{"formula": "TaPd4Zn5", "sg": "P4/mmm", "xc": "r²SCAN", "reflectance (450 nm) [%]": 50, "reflectance (550 nm) [%]": 61, "reflectance (633 nm) [%]": 63, "reflectance (650 nm) [%]": 64}
{"formula": "CaAuSi", "sg": "P6̄m2, hexagonal", "xc": "r²SCAN", "reflectance (450 nm) [%]": 53, "reflectance (550 nm) [%]": 47, "reflectance (633 nm) [%]": 52, "reflectance (650 nm) [%]": 53}
{"formula": "SrZn₃In₉", "sg": "C2/m, monoclinic", "xc": "r²SCAN", "reflectance (450 nm) [%]": 85, "reflectance (550 nm) [%]": 83, "reflectance (633 nm) [%]": 83, "reflectance (650 nm) [%]": 83}
{"formula": "MgNi4Zn5", "sg": "P4/mmm", "xc": "r²SCAN", "reflectance (450 nm) [%]": 44, "reflectance (550 nm) [%]": 55, "reflectance (633 nm) [%]": 63, "reflectance (650 nm) [%]": 64}
{"formula": "TaNbNiP", "sg": "P2₁/m, monoclinic", "xc": "r²SCAN", "reflectance (450 nm) [%]": 49, "reflectance (550 nm) [%]": 51, "reflectance (633 nm) [%]": 53, "reflectance (650 nm) [%]": 53}
{"formula": "HfZrRhCu", "sg": "F-43m", "xc": "r²SCAN", "reflectance (450 nm) [%]": 26, "reflectance (550 nm) [%]": 49, "reflectance (633 nm) [%]": 53, "reflectance (650 nm) [%]": 55}
{"formula": "ordered Ba₀.₅Sr₀.₅RhIn₂", "sg": "Amm2, orthorhombic", "xc": "r²SCAN", "reflectance (450 nm) [%]": 44, "reflectance (550 nm) [%]": 50, "reflectance (633 nm) [%]": 52, "reflectance (650 nm) [%]": 54}
{"formula": "ZnGa₄Al₄", "sg": "I4/mmm, tetragonal", "xc": "r²SCAN", "reflectance (450 nm) [%]": 92, "reflectance (550 nm) [%]": 92, "reflectance (633 nm) [%]": 92, "reflectance (650 nm) [%]": 92}